With r2SCAN+rVV10, we obtain for Rb2NiCrSe4 [Fddd] a splitting between the top valence band and the next same-spin band of 0.00 eV.
With DFT-r2SCAN, we obtain for orthorhombic Pa3PuN7 [Cmcm] a splitting between the top valence band and the next same-spin band of 0.11 eV.